We ran PBEsol on MgMoF6 in P63/mmc and found that its unit-cell volume (Z = 2) is 217.0 Å³ and its volume per atom is 13.57 Å³. When PbZnSe$_{2}$ in P4/mmm is calculated with MACE-MPA-0 (machine-learned potential), the unit-cell volume is 100.2 Å³ and the number of formula units Z is 1.